Q: What does r²SCAN+D3(BJ) give for VPt2SSe5 (P3m1)?
A: The unit-cell volume is 183.7 Å³ and the number of atoms in the cell is 9.

Task: estimate the r²SCAN result for Ti3Ni4 (I4/mmm).
Answer: unit-cell volume 181.2 Å³ and number of atoms in the cell 14